DFT results

PtCoB in Fmmm by DFT (PBEsol) => cell volume V (24 atoms) 251.1 Å³
Ta in Fm-3m by EAM (force field) => cell volume V (4 atoms) 70.97 Å³